Within r²SCAN, tetragonal YFe4Ge2 (P42/mnm, no. 136) is found to have a density of 7.14 g/cm³.